compound  space group  functional  result
KSbP$_2$S$_6$  No. 19  r2SCAN+rVV10  energy above competing phases 12 meV/atom
Ti$_3$Fe$_3$Mn$_2$O$_{12}$  No. 1  r2SCAN+U  energy above competing phases 22 meV/atom
InY$_2$H$_2$  No. 139  r2SCAN  energy above competing phases -40 meV/atom; states at Fermi level 0.25 per eV per atom
Yb3HgPbH2  I4mm  r2SCAN  energy above competing phases 17 meV/atom; states at Fermi level 0.64 per eV per atom
FeNaF$_4$  No. 88  r2SCAN+U  energy above competing phases 55 meV/atom
SnAgCl$_3$  No. 161  r2SCAN+rVV10  energy above competing phases 37 meV/atom
FeTe  P42/mmc  r2SCAN  energy above competing phases 479 meV/atom; states at Fermi level 0.30 per eV per atom
Mo$_3$W$_3$K$_2$Se$_6$  No. 6  r2SCAN  energy above competing phases -1 meV/atom; states at Fermi level 0.00 per eV per atom
BeOHF  No. 31  r2SCAN  energy above competing phases 60 meV/atom
Au$_4$CuHf$_5$  No. 85  PBE  energy above competing phases 9 meV/atom
BeLiB$_4$N$_5$  No. 63  r2SCAN+rVV10  energy above competing phases 23 meV/atom
Li$_3$ScB$_2$O$_6$  No. 1  r2SCAN  energy above competing phases 22 meV/atom